[r2SCAN+D4] Cs2SeI4 in I4/mmm: unit cell volume = 718.6 Å³, number of atoms in the cell = 14
[r2SCAN+rVV10] La3NTe3 in P21/c: unit cell volume (28 atoms) = 902.7 Å³
[r2SCAN+U] CsLiUCl5 in C2/c: unit cell volume = 1103 Å³, number of formula units Z = 4
[PBEsol] NbWAl6 in Cmmm: unit cell volume (Z = 6) = 732.1 Å³
[HSE06] Ca2Rh in I4/mcm: unit cell volume = 311.9 Å³, number of formula units Z = 4
[HSE06] ZnS in R3m: unit cell volume (hexagonal axes) = 479.3 Å³, number of formula units Z = 12, volume per atom = 19.97 Å³
[SevenNet-0 (machine-learned potential)] SrCd2Sb2 in P-3m1: unit cell volume = 157.7 Å³, number of atoms in the cell = 5
[rev-vdW-DF2] Pb4SnS3Se2 in Imm2: unit cell volume (20 atoms) = 569.1 Å³
[HSEsol] Cs2CdI4 in I-42m: unit cell volume (14 atoms) = 687.8 Å³
[PBEsol] CdZnV2O7 in C2: unit cell volume (Z = 2) = 284.6 Å³
[PBEsol] LuInGa2O6 in P-3m1: unit cell volume (10 atoms) = 117.5 Å³
[r²SCAN] CuScSe2 in C2/m: unit cell volume = 332.2 Å³, number of formula units Z = 4, volume per atom = 20.76 Å³
[MACE-MPA-0 (machine-learned potential)] In2SiSTe2 in Fmm2 (remark: doubtful: it relaxed to a cell whose proportions differ from the given one's by over 8%): unit cell volume (24 atoms) = 719.5 Å³, volume per atom = 29.98 Å³
[PBE0] Cu(OH)F in P21/c: unit cell volume (16 atoms) = 159.0 Å³
[SevenNet-0 (machine-learned potential)] PdAu5Cu4 in Cmmm: unit cell volume = 307.2 Å³, number of formula units Z = 2
[PBE] SrCa3Cu in Cmcm: unit cell volume (20 atoms) = 743.6 Å³, volume per atom = 37.18 Å³
[rev-vdW-DF2] Sn4C3Ge in P3m1: unit cell volume = 152.0 Å³, number of formula units Z = 1, volume per atom = 19.00 Å³
[LDA] C18H12CuS12 in P-1: unit cell volume = 487.5 Å³, number of formula units Z = 1
[PBEsol] Ti5Mo4Fe in P4/mmm: unit cell volume = 147.4 Å³, number of formula units Z = 1, volume per atom = 14.74 Å³
[PET-OMat-S (machine-learned potential)] NbV2W9 in Immm: unit cell volume = 380.7 Å³, number of formula units Z = 2
[PBEsol] K2Na2OSe in P4mm: unit cell volume = 133.4 Å³, number of formula units Z = 1, volume per atom = 22.23 Å³
[PBEsol] Sc2BiFeO6 in Cm: unit cell volume = 338.9 Å³, number of formula units Z = 2
[vdW-DF-cx] SiAs4Te7 in P-3m1: unit cell volume (Z = 1) = 320.6 Å³, volume per atom = 26.72 Å³
[r²SCAN] Ta9W in P4/mmm: unit cell volume = 178.0 Å³, number of atoms in the cell = 10